First-principles data

* RhNi2Mo [Pmm2, No. 25]: DFT-r2SCAN R(450 nm) 69 %, R(550 nm) 66 %, R(633 nm) 64 %, R(650 nm) 64 %
* Ca2IrIn8 [P4/mmm]: DFT-r2SCAN R(450 nm) 72 %, R(550 nm) 73 %, R(633 nm) 72 %, R(650 nm) 72 %
* ZnRh5Mo4 [P4/mmm, No. 123]: DFT-r2SCAN R(450 nm) 65 %, R(550 nm) 67 %, R(633 nm) 66 %, R(650 nm) 66 %
* InGaSn [I4mm]: DFT-r2SCAN R(450 nm) 90 %, R(550 nm) 88 %, R(633 nm) 89 %, R(650 nm) 89 %
* La4SrSe5 [I4/mmm, No. 139]: r²SCAN+rVV10 R(450 nm) 9 %, R(550 nm) 21 %, R(633 nm) 21 %, R(650 nm) 26 %
* Zn2AgLa [F-43m, No. 216]: DFT-r2SCAN R(450 nm) 45 %, R(550 nm) 62 %, R(633 nm) 69 %, R(650 nm) 72 %
* RhNiW2 [Pmm2, No. 25]: DFT-r2SCAN R(450 nm) 55 %, R(550 nm) 56 %, R(633 nm) 57 %, R(650 nm) 58 %
* ZrSc6Y [P-6m2, No. 187]: DFT-r2SCAN R(450 nm) 59 %, R(550 nm) 55 %, R(633 nm) 56 %, R(650 nm) 55 %